Computed values

Fr2NiF6 [Fm-3m]
functional: DFT-r2SCAN
cell volume V: 745.5 Å³
number of atoms in the cell: 36